DFT results

(10-10) GdPdSb surface [P63mc, #186], film 3.9 angstroms in thickness; PBEsol; work function φ 4.43 eV
M-YTaO4 [C2/c], O vacancy, site 8f at 0.24 0.47 0.21; DD-RSH-CAM; trap level E_t − E_v (2+/+) 4.23 eV; trap depth E_c − E_t (2+/+) 2.75 eV; trap level E_t − E_v (+/0) 4.66 eV; donor ionization energy (+/0) 2.32 eV; acceptor ionization energy (0/-) 5.99 eV; trap depth E_c − E_t (0/-) 1.00 eV
CSbSc2 [P63/mmc, #194]; MACE-MPA-0 (machine-learned potential); min. optical phonon freq. at Γ (imag. as negative) 57.89 cm⁻¹
AtCdPo [C2/m, #12]; r2SCAN+rVV10; minimum cadmium–polonium bond distance d_min 2.90 Å; minimum cadmium–astatine bond distance d_min 2.94 Å
F6KLiPb [P-31c, #163]; r2SCAN; Li quadrupolar coupling constant C_Q (absolute value) 0.044 MHz; highest NQR transition frequency for Li 0.022 MHz; electric field gradient V_zz at Pb 6.82 ×10²¹ V/m²; η_Q(Pb) 0.00; electric field gradient V_zz at F 12.7 ×10²¹ V/m²; η_Q(F) 0.14
OSeTh [P4/nmm, #129], electron transport; r2SCAN with spin–orbit coupling; peak relaxation-time-normalized power factor at 300 K 3.4 ×10¹⁰ W/(m K² s); peak relaxation-time-normalized power factor at 600 K 9.1 ×10¹⁰ W/(m K² s); peak relaxation-time-normalized power factor at 900 K 16 ×10¹⁰ W/(m K² s)
La2AgAlTe5 [Cmc21]; r2SCAN+rVV10; minimum aluminum–tellurium bond distance d_min 2.60 Å; minimum silver–tellurium bond distance d_min 2.80 Å; minimum lanthanum–tellurium bond distance d_min 3.18 Å
BrClH2O2PbSr [Cm, #8], under uniaxial strain of +3% in the [100] direction; PBEsol; min. optical phonon freq. at Γ (imag. as negative) 46.16 cm⁻¹; ⟨ε_∞⟩ 3.887; orientationally averaged refractive index in the long-wavelength limit 1.972
CrFrTe2 [R3m, #160]; r2SCAN+rVV10; Cr-projected spin moment magnitude from a calculation with spin-orbit coupling 3.27 μ_B; Te-projected spin moment magnitude from a calculation with spin-orbit coupling 0.16 μ_B
Pbca HfO2 (011) covered by Im-3m Na (110); r2SCAN+rVV10 (remark: this method failed a lab check: work of separation); work of separation 1.00 J/m²
NiZr4 [C2/m, #12]; r2SCAN; average volume per atom 20.4 Å³ per atom
Sc3Ni4Zn [R-3m]; r2SCAN; Im ε_inter at ħω = 3 eV 12; Im ε_inter at ħω = 5 eV 11